First-principles data

Crystal	Space group	Method	Remark	Result
Zn2Ba2PSbO	No. 1	DFT-PBEsol	doubtful: it relaxed to a cell whose proportions differ from the given one's by over 8%	unit cell volume (Z = 1) 160.9 Å³
AuNiMg4La2	No. 38	DFT-r2SCAN	-	unit cell volume 377.9 Å³; number of formula units Z 2; volume per atom 23.62 Å³
Be2ReO5F	P-1	r2SCAN+rVV10	-	unit cell volume (Z = 2) 221.4 Å³; volume per atom 12.30 Å³
HfSnSiO6	No. 3	DFT-PBE	-	unit cell volume 183.6 Å³; number of formula units Z 1